Q: What does r²SCAN give for yttrium trifluoride (YF₃) in P6₃/m, no. 176?
A: The elastic constant C11 is 101 GPa, the elastic constant C12 is 54.6 GPa, the elastic constant C13 is 52.4 GPa, the elastic constant C33 is 186 GPa and the elastic constant C44 is 53.9 GPa.

Q: What does r²SCAN give for Sc₃Ir₇Si₄ in C2/m, no. 12?
A: The elastic constant C44 is 96.6 GPa, the elastic constant C55 is 108 GPa, the elastic constant C66 is 139 GPa, the elastic constant C15 is -13.7 GPa, the elastic constant C25 is 10.2 GPa and the elastic constant C35 is 14.8 GPa.

Task: estimate the r²SCAN result for ZrCuZn2 in Cmcm.
Answer: elastic constant C44 57.5 GPa, elastic constant C55 109 GPa and elastic constant C66 40.5 GPa

Q: What does r²SCAN give for ZrTa₃C₄ in I4/mmm, no. 139?
A: The elastic constant C11 is 678 GPa, the elastic constant C12 is 127 GPa, the elastic constant C13 is 127 GPa, the elastic constant C33 is 687 GPa, the elastic constant C44 is 188 GPa and the elastic constant C66 is 191 GPa.

Q: What does r2SCAN+U and HSE06 give for Bi2MnPdO6 in R3?
A: The elastic constant C15 is 5.1 GPa.

Task: estimate the r²SCAN result for Cu11V6O26 in P-1.
Answer: elastic constant C45 6.2 GPa, elastic constant C46 -8.4 GPa and elastic constant C56 -1.1 GPa

Q: What does r²SCAN give for Nb₂PdSn in P4/mmm, no. 123 (remark: elastically unstable)?
A: The elastic constant C11 is 185 GPa, the elastic constant C12 is 196 GPa, the elastic constant C13 is 133 GPa, the elastic constant C33 is 252 GPa, the elastic constant C44 is 79.5 GPa and the elastic constant C66 is 64.6 GPa.

Q: What does r²SCAN give for Nb₂AuSn in I4/mmm, no. 139?
A: The elastic constant C11 is 211 GPa, the elastic constant C12 is 185 GPa, the elastic constant C13 is 125 GPa, the elastic constant C33 is 257 GPa, the elastic constant C44 is 93.9 GPa and the elastic constant C66 is 119 GPa.

Q: What does r²SCAN give for Sc2Ni3Zn in P63/mmc?
A: The elastic constant C11 is 238 GPa, the elastic constant C12 is 73.3 GPa, the elastic constant C13 is 93.9 GPa, the elastic constant C33 is 240 GPa and the elastic constant C44 is 36.5 GPa.

Task: estimate the r²SCAN result for Sr₃UO₂(TeO₃)₄ in C2/c, no. 15.
Answer: elastic constant C11 55.5 GPa, elastic constant C12 22.8 GPa, elastic constant C13 11.3 GPa, elastic constant C22 88.8 GPa, elastic constant C23 27.0 GPa and elastic constant C33 68.9 GPa

Task: estimate the r²SCAN result for Zr₂Cu₇ in C2/m, no. 12.
Answer: elastic constant C11 242 GPa, elastic constant C12 110 GPa, elastic constant C13 108 GPa, elastic constant C22 245 GPa, elastic constant C23 104 GPa and elastic constant C33 238 GPa

Q: What does r2SCAN+U give for Sr₃Hf₂VO₉ in C2/m, no. 12?
A: The elastic constant C46 is -14.9 GPa.